First-principles data

Sr2PdPtAu2Al4 (Amm2, orthorhombic) | r²SCAN | DOS near EF (about ±0.2 eV): 0.490 states/eV per atom
BaMg3La2 (P4/mmm, tetragonal), (101) surface, t_film = 11.4 Å | r²SCAN | DOS near EF (about ±0.2 eV): 1.155 states/eV per atom
Ga2NSb (Cm, monoclinic) | optB88-vdW | DOS near EF (about ±0.2 eV): 0.186 states/eV per atom
TiMoS3Te (P3m1, trigonal) | rVV10 | DOS near EF (about ±0.2 eV): 0.466 states/eV per atom | spin polarization ratio near the Fermi energy: 27.24 % | Voigt–Reuss–Hill shear modulus: 23.10 GPa | VRH Young's modulus: 60.13 GPa | C11: 151.4 GPa | C12: 46.47 GPa
Mn6Ga2Al (C2/m) | HSE06 | DOS near EF (about ±0.2 eV): 0.290 states/eV per atom | spin polarization ratio near the Fermi energy: -26.22 % | maximum atom-resolved spin moment: 3.955 μ_B
Rh2In3 (P-3m1, trigonal), -0.8% uniaxial deformation along [0001] | SCAN | DOS near EF (about ±0.2 eV): 0.629 states/eV per atom
Ca2AuCuP2 (P-6m2, hexagonal), +0.5% (10-10) biaxial strain | PBEsol | DOS near EF (about ±0.2 eV): 0.230 states/eV per atom | ΔE vs. the undeformed cell: 0.458 meV atom⁻¹ | mean biaxial stress (tension positive): 0.684 GPa
ordered Hf0.5Ti0.5Au (P4mm, tetragonal) | LDA | DOS near EF (about ±0.2 eV): 0.509 states/eV per atom | average band velocity magnitude at EF: 4.453 10⁵ m/s